Task: estimate the rVV10 result for H4FeMnO4 in P2/m (remark: not the ground state).
Answer: unit cell volume (Z = 1) 87.70 Å³

Task: estimate the PET-OMat-S (machine-learned potential) result for Mn2FeGe in Ama2.
Answer: unit cell volume 193.5 Å³, number of atoms in the cell 16 and volume per atom 12.09 Å³

Q: What does AM05 give for NiSe in F-43m?
A: The unit cell volume is 148.6 Å³ and the number of formula units Z is 4.

Task: estimate the HSE06 result for In2Al2PAs3 in P3m1.
Answer: unit cell volume 199.4 Å³, number of formula units Z 1 and volume per atom 24.92 Å³

Q: What does PET-OMat-S (machine-learned potential) give for Hf4InSnN2 in P-6m2?
A: The unit cell volume is 135.0 Å³ and the number of atoms in the cell is 8.

Task: estimate the Stillinger-Weber (force field) result for Cd6Te3S2Se in Cm.
Answer: unit cell volume (Z = 2) 711.4 Å³

Q: What does GGA-PBEsol give for Pb4S2SeTe in P3m1?
A: The unit cell volume is 282.1 Å³ and the number of atoms in the cell is 8.

Q: What does GGA-PBEsol give for Ru3Ni2Cu in P3m1?
A: The unit cell volume is 73.58 Å³, the number of formula units Z is 1 and the volume per atom is 12.26 Å³.

Q: What does r²SCAN+D4 give for (Cl2O)(Cl2)2·H2O in P21?
A: The unit cell volume (20 atoms) is 407.8 Å³.

Task: estimate the r²SCAN+rVV10 result for beta-CsSb in P21/c.
Answer: unit cell volume (Z = 16) 1452 Å³

Q: What does r²SCAN give for Hf2ZrVN4 in P3m1?
A: The unit cell volume is 87.90 Å³ and the number of atoms in the cell is 8.

Task: estimate the MACE-MPA-0+D3(BJ) (machine-learned potential) result for YScGe2O7 in C2.
Answer: unit cell volume 292.0 Å³ and number of formula units Z 2